Formula & Space group & Functional & Remark & Result \\
\hline
melt-quenched amorphous Se29Te29Ge22As20 & - & r2SCAN+rVV10 & a learned potential made the glass & density ρ 4.825 g/cm3; Young's modulus 18.248 GPa; average CN 2.640; mean bond length 2.517 angstrom; formation energy per atom -0.028 eV/atom \\
Y3ZrN4 & C2/m & r2SCAN & - & density ρ 6.21 g/cm3; signed distance to the hull of all other phases (positive above) 1 meV/atom; crystal binding energy relative to isolated atoms 6.62 eV/atom; electronic DOS g(EF) 0.16 per eV per atom \\
TiBe & Pm-3m & r2SCAN & - & density ρ 3.76 g/cm3; signed distance to the hull of all other phases (positive above) 27 meV/atom; crystal binding energy relative to isolated atoms 4.40 eV/atom; electronic DOS g(EF) 0.24 per eV per atom \\
melt-quenched amorphous ZrO2-TiO2 (molar ratio 60:40) & - & r2SCAN+rVV10 & a learned potential made the glass & density ρ 4.88 g/cm3 \\
melt-quenched amorphous SiO2–La2O3–Al2O3 (75 mol% SiO2, 16.2 mol% La2O3, 8.8 mol% Al2O3) & - & r2SCAN+rVV10 & a learned potential made the glass & density ρ 3.619 g/cm3; Young's modulus 74.733 GPa; average cation coordination number 4.824; mean bond length 1.983 angstrom; formation energy per atom -3.222 eV/atom \\
Fe4Co & C2/m & r2SCAN & - & density ρ 8.14 g/cm3 \\
Ba3Mo2O9 & R-3c & r2SCAN & - & density ρ 6.02 g/cm3; signed distance to the hull of all other phases (positive above) 8 meV/atom; crystal binding energy relative to isolated atoms 5.86 eV/atom \\
non-crystalline hafnium lanthanum oxynitride (Hf$_{0.56}$La$_{0.44}$O$_{1.208}$N$_{0.381}$) & - & r2SCAN+rVV10 & a learned potential made the glass & density ρ 7.998 g/cm3; Young's modulus 107.099 GPa; average cation coordination number 6.137; mean bond length 2.291 angstrom; formation energy per atom -3.223 eV/atom \\
VFe6Ge & R3m & r2SCAN & - & density ρ 7.86 g/cm3; signed distance to the hull of all other phases (positive above) 31 meV/atom; crystal binding energy relative to isolated atoms 4.65 eV/atom; electronic DOS g(EF) 0.55 per eV per atom \\
double perovskite Sr2YIrO6 & P21/c & r2SCAN & - & density ρ 6.68 g/cm3 \\
Sc4Ir3 & R-3m & r2SCAN+D4 & - & density ρ 9.75 g/cm3; signed distance to the hull of all other phases (positive above) 24 meV/atom; electronic DOS g(EF) 0.59 per eV per atom \\
amorphous Al36Si34Y30 oxynitride with 11% N & - & r2SCAN+rVV10 & a learned potential made the glass & density ρ 3.559 g/cm3; Young's modulus 108.466 GPa; average cation coordination number 4.870; mean bond length 1.972 angstrom; formation energy per atom -3.094 eV/atom \\
ScMoSbO6 & P-1 & r2SCAN & - & density ρ 5.13 g/cm3; signed distance to the hull of all other phases (positive above) 17 meV/atom; crystal binding energy relative to isolated atoms 5.66 eV/atom \\
Zr4NiAg & P4/mcc & r2SCAN & elastically unstable & density ρ 7.41 g/cm3 \\
PbGeSi14C4 & P1 & r2SCAN & - & density ρ 3.581 g/cm3; mean distance to the closest neighbouring atom 2.108 angstrom; cell parameter a 6.225 angstrom; length of lattice vector b 7.220 angstrom; lattice parameter c 8.158 angstrom; mean interatomic distance between germanium and its 4 nearest neighbouring atoms 2.165 angstrom \\
ScTa2C3 & C2/m & r2SCAN & - & density ρ 10.74 g/cm3; signed distance to the hull of all other phases (positive above) -15 meV/atom; crystal binding energy relative to isolated atoms 7.97 eV/atom; electronic DOS g(EF) 0.23 per eV per atom \\